[MACE-MPA-0 (machine-learned potential)] SrGe4 in I4/mmm: bulk modulus B_0 = 50 GPa
[DFT-PBEsol] antifluorite potassium sulfide: bulk modulus B_0 = 21 GPa